First-principles data

| Compound | Space group | Case | Method | Remark | Result |
|---|---|---|---|---|---|
| Ti12MnC6 | No. 148 | - | r²SCAN | the magnetic order is undecided | maximum on-site magnetic moment 4.18 μ_B; spontaneous magnetization 0.15 T; unsigned degree of spin polarisation at E$_{F}$ 5 %; magnetic energy difference ΔE = E$_{other}$ − E$_{FM}$ (lowest-energy other order) 1.5 meV per magnetic atom |
| Ca2ScC3 | Immm | on the lattice of Ca2ScO3 | r²SCAN | - | average distance from each atom to its closest neighbor 2.244 Å; avg. NN distance at the C site (6 neighbors) 2.339 Å |
| Ca$_{3}$Si$_{4}$P$_{6}$ | P2$_{1}$/m | - | r2SCAN+SOC | - | SOC-induced valence-band spin splitting 0.00 meV; linear-in-k valence-band spin-splitting parameter 0.00 eV Å; conduction-band spin splitting Δ$_{c}$ 0.00 meV; SOC-induced spin-splitting parameter α (conduction band) 0.00 eV Å |
| SnSiTe$_{3}$ | P-31m | +1.5% biaxial strain in the (0001) plane | HSE06 | - | calculated E$_{g}$ 0.0 eV |
| AgCo$_{2}$Al$_{3}$ | P4/mmm | - | MS-B86bl | - | mean density of states in a window of roughly ±0.2 eV centred on E$_{F}$ 0.474 states/eV per atom |
| Sc$_{4}$Ni$_{3}$In | R-3m | on the lattice of Sc4Pd3In | PBEsol | - | mean density of states in a window of roughly ±0.2 eV centred on E$_{F}$ 0.693 states/eV per atom; polycrystalline shear modulus in the Voigt-Reuss-Hill approximation 28.08 GPa; Hill-averaged Young's modulus 74.09 GPa; elastic tensor component C$_{11}$ 105.7 GPa; elastic tensor component C$_{12}$ 60.17 GPa; elastic tensor component C$_{13}$ 42.03 GPa |
| SbP2O6F2 | P-3 | - | r2SCAN+rVV10 | - | energy above the ground-state hull 51 meV/atom; cohesive energy 4.81 eV atom⁻¹; theoretical density 3.51 g/cm³; E$_{form}$ (SOC) -2.190 eV atom⁻¹ |
| NbSe2IBr | P-1 | sheet, 2 layers | r2SCAN+D3(BJ) | - | energy of cleavage 0.3 J m⁻² |
| Hf3ZrPt12 | P4/mmm | - | r²SCAN | - | DOS at the Fermi level 0.051 per eV per atom |
| Co$_{5}$NiIr$_{6}$ | Immm | - | r²SCAN | - | Co 3d orbital occupancy per atom 7.6; occupied Co 3d band center relative to the Fermi level -2.97 eV; Ni 3d orbital occupancy per atom 8.7; occupied Ni 3d band center relative to the Fermi level -2.37 eV; Ir 5d orbital occupancy per atom 8.0; occupied Ir 5d band center relative to the Fermi level -3.56 eV |
| Al$_{3}$SbSe$_{2}$ | Immm | at 0.5 GPa | PBEsol | - | minimum optical phonon frequency ω$_{min}$ at the Γ point (imaginary modes negative) 56.57 cm-1 |
| Ca$_{2}$PtAuAl$_{4}$ | Amm2 | - | r²SCAN | - | Pt 5d orbital occupancy per atom 9.1; occupied Pt 5d band center relative to the Fermi level -4.09 eV; Au 5d orbital occupancy per atom 9.6; occupied Au 5d band center relative to the Fermi level -5.89 eV; Al 3p orbital occupancy per atom 2.5; occupied Al 3p band center relative to the Fermi level -2.95 eV |